DFT results

crystal & case & theory & valence band maximum below the vacuum level [eV] \\
\hline
orthorhombic distrontium silicide & (001) slab & r²SCAN+rVV10 & 2.5 \\